DFT results

We ran B3PW91 on B3 BeTe and found that its calculated band gap Eg is 3.10 eV. Measurements on it find a band gap of 2.8 eV (indirect).

When MgCdS2 in R-3m is calculated with HSE06 hybrid DFT, the calculated band gap Eg is 2.41 eV.

When monoclinic Ca2VAsO7 in Cm (+1% strain along the [100] axis, no transverse cell relaxation) is calculated with DFT-LDA, the calculated band gap Eg is 3.46 eV.

When SeO2 in P212121 is calculated with DD-RSH-CAM, the calculated band gap Eg is 5.75 eV.

We ran HSE06 hybrid DFT on monoclinic W2O3(PO4)2 in P21/m and found that its calculated band gap Eg is 3.83 eV.

We ran HSE06 hybrid DFT on monoclinic Bi2RhIrSe2 in P21 and found that its calculated band gap Eg is 0.72 eV.

We ran DD-r2SCANH on orthorhombic N3Cl in Cmc21 (at a pressure of 1 GPa) and found that its calculated band gap Eg is 5.55 eV.

When rhombohedral Be2Pb3S3Se2 in R-3m is calculated with HSE06 hybrid DFT, the calculated band gap Eg is 0.00 eV.